Calculated properties

1. SbNbBi2I2 in P-6m2: DFT (LDA) unit-cell volume (Z = 1) 168.2 Å³
2. rhombohedral SrHf(BO3)2 in R-3: r2SCAN+U unit-cell volume (hexagonal axes, 30 atoms) 364.2 Å³
3. trigonal GePb2 in P-3m1: PET-OMat-S (machine-learned potential) unit-cell volume (Z = 2) 219.5 Å³
4. orthorhombic MoO2S in Amm2: r2SCAN+D4 unit-cell volume 138.1 Å³, number of formula units Z 2
5. orthorhombic Sb4Se3 in Pnma: rVV10 unit-cell volume 919.1 Å³, number of formula units Z 4
6. hexagonal Li2Pd in P6/mmm: DFT (r2SCAN) unit-cell volume 41.46 Å³, number of formula units Z 1, volume per atom 13.82 Å³
7. orthorhombic Ba2VO3H in Immm: hybrid DFT (HSE06) unit-cell volume (Z = 2) 207.9 Å³
8. CoNiAl2 in I4/mmm: PET-OMat-S (machine-learned potential) unit-cell volume 189.7 Å³, number of atoms in the cell 16
9. triclinic Ca2C4N4SeS3 in P1: DFT (r2SCAN) unit-cell volume 248.4 Å³, number of formula units Z 1, volume per atom 17.74 Å³
10. Sr2HfZrO6 in P4/mbm: DFT-PBE unit-cell volume 281.1 Å³, number of atoms in the cell 20
11. tetragonal LaGe2TaO8 in I-4m2: SCAN unit-cell volume (24 atoms) 304.7 Å³
12. tetragonal K2PtI6 in P4/mnc: DFT-PBEsol unit-cell volume (Z = 2) 653.5 Å³